Calculated properties

Formula & Space group & Theory & Result \\
\hline
Mn2TiSn & Fm-3m & r2SCAN & average Bader volume per Mn atom 15.0 Å^3; average Bader volume per Ti atom 12.3 Å^3; average Bader volume per Sn atom 22.6 Å^3 \\
Cd$_2$Ag$_3$Ba & P6/mmm & r2SCAN & average Bader volume per Ba atom 28.5 Å^3; average Bader volume per Ag atom 24.0 Å^3; average Bader volume per Cd atom 22.0 Å^3 \\
La3RhGa & C2/m & r2SCAN & average Bader volume per La atom 27.1 Å^3; average Bader volume per Rh atom 28.4 Å^3; average Bader volume per Ga atom 31.8 Å^3 \\
InPdTh & P-62m & r2SCAN & average Bader volume per Th atom 23.8 Å^3; average Bader volume per Pd atom 23.6 Å^3; average Bader volume per In atom 22.6 Å^3 \\
CuErGe & P6$_3$mc & r2SCAN & average Bader volume per Er atom 15.5 Å^3; average Bader volume per Cu atom 16.2 Å^3; average Bader volume per Ge atom 22.8 Å^3 \\
BiLa$_4$NS$_2$ & Cmcm & r²SCAN+rVV10 & average Bader volume per La atom 23.8 Å^3; average Bader volume per Bi atom 48.5 Å^3; average Bader volume per N atom 16.2 Å^3; average Bader volume per S atom 29.6 Å^3 \\
Al$_3$Co$_8$Cr$_4$Ge & R-3m & r2SCAN & average Bader volume per Cr atom 10.1 Å^3; average Bader volume per Co atom 14.1 Å^3; average Bader volume per Al atom 5.2 Å^3; average Bader volume per Ge atom 13.2 Å^3 \\
PuCoRbCl$_6$ & P312 & r²SCAN+U & average Bader volume per Rb atom 29.2 Å^3; average Bader volume per Co atom 10.8 Å^3; average Bader volume per Pu atom 20.7 Å^3; average Bader volume per Cl atom 33.3 Å^3 \\
Ta3Zn3N & Fd-3m & r2SCAN & average Bader volume per Ta atom 15.2 Å^3; average Bader volume per Zn atom 13.8 Å^3; average Bader volume per N atom 9.7 Å^3 \\
Hf11N12 & P-1 & r2SCAN & average Bader volume per Hf atom 11.0 Å^3; average Bader volume per N atom 12.8 Å^3 \\
HfNi7P2 & I4/mmm & r2SCAN & average Bader volume per Hf atom 12.1 Å^3; average Bader volume per Ni atom 11.8 Å^3; average Bader volume per P atom 13.2 Å^3 \\
MoFeLaCaO$_6$ & Pc & r²SCAN+U & average Bader volume per Ca atom 11.7 Å^3; average Bader volume per La atom 17.3 Å^3; average Bader volume per Fe atom 7.5 Å^3; average Bader volume per Mo atom 10.2 Å^3; average Bader volume per O atom 12.5 Å^3 \\
GdAcO3 & Pnma & r2SCAN & average Bader volume per Gd atom 14.3 Å^3; average Bader volume per Ac atom 22.2 Å^3; average Bader volume per O atom 15.4 Å^3 \\
Fr4PtO4 & I4/m & r²SCAN+rVV10 & average Bader volume per Fr atom 36.3 Å^3; average Bader volume per Pt atom 21.7 Å^3; average Bader volume per O atom 15.2 Å^3 \\
Ga$_3$Ir$_2$Sr$_2$ & C2/m & r2SCAN & average Bader volume per Sr atom 19.5 Å^3; average Bader volume per Ir atom 27.0 Å^3; average Bader volume per Ga atom 18.9 Å^3 \\
tetragonal MgBa$_2$Si$_2$O$_7$ & - & r2SCAN & average Bader volume per Ba atom 24.3 Å^3; average Bader volume per Mg atom 5.3 Å^3; average Bader volume per Si atom 2.9 Å^3; average Bader volume per O atom 17.5 Å^3 \\
Sn$_2$RbCl$_5$ & I4/mcm & r²SCAN+rVV10 & average Bader volume per Rb atom 26.5 Å^3; average Bader volume per Sn atom 21.9 Å^3; average Bader volume per Cl atom 30.8 Å^3 \\
Rb$_2$CsBr$_3$ & P-3m1 & r²SCAN+rVV10 & average Bader volume per Cs atom 40.5 Å^3; average Bader volume per Rb atom 29.9 Å^3; average Bader volume per Br atom 48.8 Å^3 \\
AuCoSr$_2$N & P4/mmm & r2SCAN & average Bader volume per Sr atom 18.3 Å^3; average Bader volume per Co atom 18.9 Å^3; average Bader volume per Au atom 34.1 Å^3; average Bader volume per N atom 14.6 Å^3 \\
Ni$_2$Si & Cmcm & r2SCAN & average Bader volume per Ni atom 10.5 Å^3; average Bader volume per Si atom 10.8 Å^3 \\
Bi$_7$Sb & Cm & r²SCAN+rVV10 & average Bader volume per Bi atom 35.0 Å^3; average Bader volume per Sb atom 35.1 Å^3 \\
SnSc$_3$ & I4/mmm & r2SCAN & average Bader volume per Sc atom 17.7 Å^3; average Bader volume per Sn atom 38.9 Å^3 \\
TcK$_2$Br$_2$F$_4$ & C2/m & r2SCAN & average Bader volume per K atom 20.4 Å^3; average Bader volume per Tc atom 11.7 Å^3; average Bader volume per Br atom 37.9 Å^3; average Bader volume per F atom 16.1 Å^3 \\
La5Co2In & Immm & r2SCAN & average Bader volume per La atom 27.3 Å^3; average Bader volume per Co atom 24.4 Å^3; average Bader volume per In atom 40.8 Å^3 \\
TlCrS$_2$O$_8$ & P-3 & r²SCAN+U & average Bader volume per Tl atom 30.3 Å^3; average Bader volume per Cr atom 7.6 Å^3; average Bader volume per S atom 3.5 Å^3; average Bader volume per O atom 14.8 Å^3 \\
La2MgZn3Ga4 & P-4m2 & r2SCAN & average Bader volume per La atom 23.5 Å^3; average Bader volume per Mg atom 6.8 Å^3; average Bader volume per Zn atom 18.6 Å^3; average Bader volume per Ga atom 23.3 Å^3 \\
K2PI5 & I4mm & r²SCAN+rVV10 & average Bader volume per K atom 24.6 Å^3; average Bader volume per P atom 19.5 Å^3; average Bader volume per I atom 49.6 Å^3 \\
Mo$_2$ZrO$_8$ & P-3m1 & r²SCAN+rVV10 & average Bader volume per Zr atom 10.2 Å^3; average Bader volume per Mo atom 10.9 Å^3; average Bader volume per O atom 17.0 Å^3 \\
K$_4$FrBr$_5$ & Immm & r²SCAN+rVV10 & average Bader volume per Fr atom 43.0 Å^3; average Bader volume per K atom 22.9 Å^3; average Bader volume per Br atom 48.9 Å^3 \\
Sc$_6$C$_2$PSe$_3$ & C2/m & r2SCAN & average Bader volume per Sc atom 10.4 Å^3; average Bader volume per C atom 19.6 Å^3; average Bader volume per P atom 25.7 Å^3; average Bader volume per Se atom 27.4 Å^3 \\
Sr$_2$TiO$_9$P$_2$ & Cc & r2SCAN & average Bader volume per Sr atom 16.2 Å^3; average Bader volume per Ti atom 7.0 Å^3; average Bader volume per P atom 2.7 Å^3; average Bader volume per O atom 14.0 Å^3 \\
La2MgIr4P3 & P-4m2 & r2SCAN & average Bader volume per La atom 19.1 Å^3; average Bader volume per Mg atom 5.4 Å^3; average Bader volume per Ir atom 20.9 Å^3; average Bader volume per P atom 15.9 Å^3 \\